DFT results

MnTe5 (P2/m); AM05; magnetic moment per formula unit 0.00 μB
FeLiBr4 (Cmmm, orthorhombic); HSE06; net moment 0.00 μB per formula unit
paratellurite (TeO2); r2SCAN; total magnetic moment per formula unit 0.00 μB
VAlGaInAs4 (Pm, monoclinic); LDA (remark: another spin order may be lower); net moment 2.00 μB/formula unit